{"compound": "InAs0.9375P0.0625/In0.8125Al0.1875As on GaAs0.25Sb0.75(110)", "method": "HSE06 with spin–orbit coupling", "CBM of In0.8125Al0.1875As relative to InAs0.9375P0.0625 [eV]": 0.187, "VBM of InAs0.9375P0.0625 relative to In0.8125Al0.1875As [eV]": 0.136, "calculated band gap Eg of InAs0.9375P0.0625 [eV]": 0.401, "calculated band gap Eg of In0.8125Al0.1875As [eV]": 0.723}
{"compound": "SrZr0.5Hf0.5O3/BaSnO3 on BaSnO3(001)", "method": "a dielectric-dependent hybrid with spin–orbit coupling", "remark": "this method failed a lab check: barrier for electrons", "CBM of BaSnO3 relative to SrZr0.5Hf0.5O3 [eV]": -3.118}
{"compound": "InP/InGaAs (87.5% In) heterojunction on InP(001)", "method": "HSE06 with spin–orbit coupling", "CBM of In0.875Ga0.125As relative to InP [eV]": -0.461, "VBM of InP relative to In0.875Ga0.125As [eV]": -0.553, "calculated band gap Eg of InP [eV]": 1.384, "calculated band gap Eg of In0.875Ga0.125As [eV]": 0.369}
{"compound": "Ge/Si0.5Ge0.375Sn0.125 on Ge(001)", "method": "HSE06 with spin–orbit coupling", "CBM of Si0.5Ge0.375Sn0.125 relative to Ge [eV]": -0.156, "VBM of Ge relative to Si0.5Ge0.375Sn0.125 [eV]": 0.253, "calculated band gap Eg of Ge [eV]": 0.716, "calculated band gap Eg of Si0.5Ge0.375Sn0.125 [eV]": 0.813}
{"compound": "YGa0.25Lu0.75O3/LaAl0.75Lu0.25O3 on YGa0.25Lu0.75O3(001)", "method": "a dielectric-dependent hybrid with spin–orbit coupling", "remark": "this method failed a lab check: barrier for electrons", "CBM of LaAl0.75Lu0.25O3 relative to YGa0.25Lu0.75O3 [eV]": 0.025}
{"compound": "InGaSb (62.5% In)/InAsSb (75% Sb) heterojunction on InAs0.25Sb0.75(110)", "method": "HSE06 with spin–orbit coupling", "remark": "a layer has next to no gap", "CBM of InAs0.25Sb0.75 relative to In0.625Ga0.375Sb [eV]": -0.207, "VBM of In0.625Ga0.375Sb relative to InAs0.25Sb0.75 [eV]": 0.121, "calculated band gap Eg of In0.625Ga0.375Sb [eV]": 0.032, "calculated band gap Eg of InAs0.25Sb0.75 [eV]": -0.054}
{"compound": "GaAsP (87.5% P)/AlAs heterojunction on GaAs(001)", "method": "HSE06 with spin–orbit coupling", "CBM of AlAs relative to GaAs0.125P0.875 [eV]": 0.0125, "VBM of GaAs0.125P0.875 relative to AlAs [eV]": 0.344, "calculated band gap Eg of GaAs0.125P0.875 [eV]": 1.61, "calculated band gap Eg of AlAs [eV]": 1.97}
{"compound": "LaAlO3/YAl0.5Ga0.5O3 heterojunction on LaAlO3(001)", "method": "a dielectric-dependent hybrid with spin–orbit coupling", "remark": "this method failed a lab check: barrier for electrons", "CBM of YAl0.5Ga0.5O3 relative to LaAlO3 [eV]": 1.557}
{"compound": "Hg0.3125Cd0.6875S/Hg0.6875Cd0.3125S on InP(001)", "method": "HSE06 with spin–orbit coupling", "CBM of Hg0.6875Cd0.3125S relative to Hg0.3125Cd0.6875S [eV]": -0.408, "VBM of Hg0.3125Cd0.6875S relative to Hg0.6875Cd0.3125S [eV]": -0.254, "calculated band gap Eg of Hg0.3125Cd0.6875S [eV]": 1.474, "calculated band gap Eg of Hg0.6875Cd0.3125S [eV]": 0.813}
{"compound": "SiSn (12.5% Sn)/SiGe (40.625% Ge) heterojunction on Si(001)", "method": "HSE06 with spin–orbit coupling", "CBM of Si0.59375Ge0.40625 relative to Si0.875Sn0.125 [eV]": 0.171, "VBM of Si0.875Sn0.125 relative to Si0.59375Ge0.40625 [eV]": 0.061, "calculated band gap Eg of Si0.875Sn0.125 [eV]": 0.600, "calculated band gap Eg of Si0.59375Ge0.40625 [eV]": 0.831}
{"compound": "In0.6875Al0.1875Ga0.125P/In0.6875Ga0.3125As0.5625P0.4375 heterojunction on InP(001)", "method": "HSE06 with spin–orbit coupling", "CBM of In0.6875Ga0.3125As0.5625P0.4375 relative to In0.6875Al0.1875Ga0.125P [eV]": -0.467, "VBM of In0.6875Al0.1875Ga0.125P relative to In0.6875Ga0.3125As0.5625P0.4375 [eV]": -0.287, "calculated band gap Eg of In0.6875Al0.1875Ga0.125P [eV]": 1.639, "calculated band gap Eg of In0.6875Ga0.3125As0.5625P0.4375 [eV]": 0.884}
{"compound": "In0.5625Ga0.4375As0.125P0.875/GaAs heterojunction on GaAs(001)", "method": "HSE06 with spin–orbit coupling", "CBM of GaAs relative to In0.5625Ga0.4375As0.125P0.875 [eV]": -0.052, "VBM of In0.5625Ga0.4375As0.125P0.875 relative to GaAs [eV]": -0.318, "calculated band gap Eg of In0.5625Ga0.4375As0.125P0.875 [eV]": 1.674, "calculated band gap Eg of GaAs [eV]": 1.304}
{"compound": "Al0.4375Ga0.5625As0.3125P0.6875/AlP heterojunction on GaP(001)", "method": "HSE06 with spin–orbit coupling", "CBM of AlP relative to Al0.4375Ga0.5625As0.3125P0.6875 [eV]": -0.355, "VBM of Al0.4375Ga0.5625As0.3125P0.6875 relative to AlP [eV]": 0.606, "calculated band gap Eg of Al0.4375Ga0.5625As0.3125P0.6875 [eV]": 1.954, "calculated band gap Eg of AlP [eV]": 2.204}
{"compound": "SiSn (6.25% Sn)/SiGe (50% Ge) heterojunction on Si0.5Ge0.5(110)", "method": "HSE06 with spin–orbit coupling", "CBM of Si0.5Ge0.5 relative to Si0.9375Sn0.0625 [eV]": 0.220, "VBM of Si0.9375Sn0.0625 relative to Si0.5Ge0.5 [eV]": -0.190, "calculated band gap Eg of Si0.9375Sn0.0625 [eV]": 0.962, "calculated band gap Eg of Si0.5Ge0.5 [eV]": 0.991}
{"compound": "In0.25Al0.625Ga0.125As/GaAs0.1875P0.1875Sb0.625 heterojunction on InP(001)", "method": "HSE06 with spin–orbit coupling", "CBM of GaAs0.1875P0.1875Sb0.625 relative to In0.25Al0.625Ga0.125As [eV]": -0.037, "VBM of In0.25Al0.625Ga0.125As relative to GaAs0.1875P0.1875Sb0.625 [eV]": -0.690, "calculated band gap Eg of In0.25Al0.625Ga0.125As [eV]": 1.577, "calculated band gap Eg of GaAs0.1875P0.1875Sb0.625 [eV]": 0.849}
{"compound": "GaAs0.375P0.1875Sb0.4375/Zn0.4375Cd0.1875Mg0.375Se heterojunction on InP(110)", "method": "HSE06 with spin–orbit coupling", "remark": "this method failed a lab check: barrier for electrons", "CBM of Zn0.4375Cd0.1875Mg0.375Se relative to GaAs0.375P0.1875Sb0.4375 [eV]": 0.018}